Simulation summary

Calculations on In4AlP4Sb (I-4, no. 82) with PBEsol yield a cell volume of 513.1 Å³ and a number of formula units Z of 2. Calculations on α-ThSi2-type LaSi2 with r²SCAN yield a cell volume (12 atoms) of 262.3 Å³.